Calculated properties

## Tl2CaHgF6 [P-1, no. 2]
r2SCAN results
calculated min. direct gap (incl. SOC): 3.45 eV

## CsSrGaF6 [P312, no. 149]
r2SCAN results
calculated VBM–CBM gap: 6.68 eV

## PbSb4S7 [P-3m1, no. 164]
r2SCAN with the gap of HSE06, with independent particles results
thin-film extinction coefficient (k) at λ = 193 nm: 1.86
193 nm refractive index (RI) of the film: 1.12

## Ba3TiO5 [I4/mcm, no. 140], hole transport
r2SCAN with spin–orbit coupling results
Seebeck coefficient at 600 K and a carrier concentration of 1e+18 cm⁻³: 799 μV K⁻¹
Seebeck coefficient at 600 K and a carrier concentration of 1e+19 cm⁻³: 601 μV K⁻¹
Seebeck coefficient at 600 K and a carrier concentration of 1e+20 cm⁻³: 403 μV K⁻¹
Seebeck coefficient at 600 K and a carrier concentration of 1e+21 cm⁻³: 204 μV K⁻¹

## C16H12N2O [P1, no. 1]
r2SCAN+rVV10 results
N 2p electron count per atom (filled states): 3.5
barycentre of the filled part of the N 2p band referenced to the valence band edge Ev: -3.18 eV

## Tl2TcClF5 [I4mm, no. 107]
HSE06 results
calculated Eg^dir: 3.94 eV

## Ni2PdAsTe [P21/m, no. 11]
r2SCAN results
bulk modulus: 75 GPa

## LaNi2Ga [R-3m, no. 166]
r2SCAN results
mean atomic volume: 18.2 A^3/atom

## MgPt6Ga8 [R-3, no. 148]
r2SCAN results
mean atoms-in-molecules (AIM) basin volume for Mg: 5.3 Å3
mean atoms-in-molecules (AIM) basin volume for Pt: 22.5 Å3
mean atoms-in-molecules (AIM) basin volume for Ga: 13.4 Å3

## RbTiVS4 [Cm, no. 8]
r2SCAN results
E_form: -1.45 eV atom⁻¹

## Mn3Pt5 [Cmmm, no. 65]
r2SCAN results
total magnetic moment per atom: 0.54 μ_B/atom

## perovskite CaPbO3
r2SCAN results
stiffness matrix element C44: 41.6 GPa
stiffness matrix element C55: 62.2 GPa
stiffness matrix element C66: 65.4 GPa

## MoSe2 [R-3m]
rVV10 results
lowest optical phonon frequency at Γ (imaginary shown as negative): 145.1 cm-1

## Pt3InC [Pm-3m, no. 221]
SevenNet-l3i5 (machine-learned potential) results
lowest optical phonon frequency at Γ (imaginary shown as negative): -336.3 cm-1

## N3Cl [Cmc21, no. 36], P = 4 GPa
r2SCAN results
electron band mass: 1.18 m_0

## RuRhPt2 [Cm]
r2SCAN results
Vzz(Ru): 2.09 ×10²¹ V/m²
Ru-site field-gradient asymmetry parameter: 0.91
Ru quadrupolar coupling magnitude: 23.3 MHz
maximum ruthenium nuclear quadrupole resonance (NQR) frequency: 6.25 MHz
Vzz(Rh): 2.03 ×10²¹ V/m²
Rh-site field-gradient asymmetry parameter: 0.59

## CuIn2Te4 [C2/m, no. 12]
r2SCAN+rVV10 results
rigidity modulus: 16.1 GPa
Young modulus: 40.9 GPa
Poisson's coefficient ν: 0.27
mass density: 6.43 g/cc
bulk modulus (K): 23.7 GPa
universal anisotropic index: 2.2

## P6/mmm LaCu2(10-11) on P-31m CaSb2O6(10-12)
r2SCAN+rVV10 results
remark: this method failed a lab check: work of separation
work of separation (WoS): 3.27 J/m^2

## Zr2TlC [P63/mmc, no. 194]
HSE06 with spin–orbit coupling results
equilibrium electron-hole pair density of the undoped crystal at 300 K: 7.6e+21 per cm³
equilibrium electron-hole pair density of the undoped crystal at 600 K: 7.5e+21 per cm³
equilibrium electron-hole pair density of the undoped crystal at 900 K: 7.5e+21 per cm³

## (10-14) MgGeSe2 surface [R-3m, no. 166]
r2SCAN results
surface energy: 0.24 J/m^2

## Ba2Au4Ge3Bi [P-4m2]
r2SCAN results
E_form: -0.52 eV atom⁻¹

## K2NaOI [P4/mmm, no. 123]
r2SCAN+rVV10 results
effective mass of electrons in the (001) plane: 0.34 m_0
effective mass of electrons along the crystallographic c axis: 0.46 m_0

## Y2GeO5 [C2/c]
r2SCAN+rVV10 results
E_form: -3.23 eV atom⁻¹

## MgScGaO4 [Imma], Mg vacancy, in the growth that favours it most
r2SCAN with HSE06 band edges results
remark: further charges may be stable
midgap formation energy: 2.33 eV

## Pb2ZrF8 [Pnma]
r2SCAN results
F 2p electron count per atom (filled states): 5.6
barycentre of the filled part of the F 2p band referenced to the valence band edge Ev: -2.20 eV

## MgS/SiGe (Ge content 90.625%), (110) orientation, at the in-plane lattice constant of GaAs
HSE06 with spin–orbit coupling results
remark: this method failed a lab check: barrier for electrons
conduction-band edge of Si0.09375Ge0.90625 above that of MgS: -0.497 eV

## VCu7 [Fm-3m]
PBEsol results
E_form: 0.15 eV atom⁻¹

## Na2ZnPd2O6 [C2/m]
r2SCAN results
Vzz(Na): -0.87 ×10²¹ V/m²
Na-site field-gradient asymmetry parameter: 0.07
Na quadrupolar coupling magnitude: 2.18 MHz
maximum sodium nuclear quadrupole resonance (NQR) frequency: 1.09 MHz
Vzz(Zn): 4.12 ×10²¹ V/m²
Zn-site field-gradient asymmetry parameter: 0.78

## MnNi5 [Cmmm, no. 65]
HSE06 results
calculated VBM–CBM gap: 0.00 eV

## ScRh3 on Ga2AsP(001)
r2SCAN results
interfacial energy σ: -0.26 J/m^2

## NaSr3Be3(BO3)3F4 [R3m], at 300 K
r2SCAN results
κph: 1.5 W m-1 K-1
κ_lat without phonon-isotope scattering: 1.6 W m-1 K-1
lattice thermal conductivity at a grain size of 100 nm: 1.4 W m-1 K-1
lattice contribution to the thermal diffusivity: 0.65 mm²/s
CV per unit volume: 2.36 MJ/(m³ K)
heat-capacity-weighted relative anharmonic linewidth (% of phonon frequency): 4.0

## amorphous Si0.36As0.24Te0.4
r2SCAN+rVV10 results
remark: a learned potential made the glass
dielectric constant (electronic part): 11.3
total static dielectric constant: 16.1